r2SCAN+rVV10 with independent particles and HSE06's gap, at long wavelengths run on ilmenite-type TiSnO3 in R-3 finished: long-wave birefringence by independent particles = 0.141, long-wave refractive index by independent particles = 2.33
r2SCAN+rVV10 with independent particles and HSE06's gap, at long wavelengths run on BaHgO2 in R-3m finished: long-wave birefringence by independent particles = 0.287, long-wave refractive index by independent particles = 1.90
r2SCAN+rVV10 with independent particles and HSE06's gap, at long wavelengths run on K2AuSb in Cmcm finished: long-wave birefringence by independent particles = 0.649, long-wave refractive index by independent particles = 2.76
r2SCAN with independent particles and HSE06's gap, at long wavelengths run on LiMg2TcN4 in Pna21 finished: long-wave birefringence by independent particles = 0.032, long-wave refractive index by independent particles = 2.41
r2SCAN with independent particles and r2SCAN's gap, at long wavelengths run on Ca3AsH3 in Pm-3m finished: long-wave birefringence by independent particles = 0.000, long-wave refractive index by independent particles = 2.08